Compound & Symmetry & System & Theory & Remark & Result \\
\hline
Mo$_2$Er$_2$C$_3$ & C2/m, no. 12 & - & r2SCAN meta-GGA & - & average partial charge on erbium by Bader partitioning 1.65 e; average partial charge on molybdenum by Bader partitioning 0.89 e; average partial charge on carbon by Bader partitioning -1.69 e \\
Al$_3$Hf & I4/mmm, no. 139 & - & r2SCAN meta-GGA & - & formation energy per atom -0.43 eV/atom \\
InSnNi$_2$ & P4/mmm, no. 123 & - & HSE06 hybrid DFT & without LO-TO splitting & highest Γ-point phonon frequency 194 cm^-1 \\
Ta$_4$Li$_3$O$_{12}$ & P1, no. 1 & - & HSE06 hybrid DFT & - & theoretical minimum direct energy gap 1.66 eV \\
PdHf$_2$Si$_2$ & Immm, no. 71 & at a pressure of 3 GPa & HSEsol & - & frequency of the lowest Γ-point optical mode (negative values denote imaginary frequencies) 126.6 cm^-1 \\
Bi$_2$CaO$_4$ & C2/c, no. 15 & substitutional F impurity at the O site, Wyckoff position 8f (0.1, 0.06, 0.28) & r²SCAN with HSE06 band edges & - & (-1/+1) CTL above the VBM 3.34 eV; (-1/+1) CTL below the CBM 0.33 eV \\
ErSb (100) on an As$_2$O$_5$ (100) substrate & - & - & r²SCAN+rVV10 & - & shortest interfacial contact distance 2.08 angstrom; interface dipole barrier -1.93 eV \\
hexagonal NiTe & - & - & r2SCAN meta-GGA & - & maximum phonon wavenumber 201 cm^-1; phonon band center 123 cm^-1; T$_D$ derived from the average phonon frequency 235 K; maximum phonon gap width Δω$_{max}$ 0 cm^-1; zero-point energy 22.8 meV atom⁻¹; specific heat capacity at constant volume c$_V$ (T = 298 K) 0.260 kJ/(kg K) \\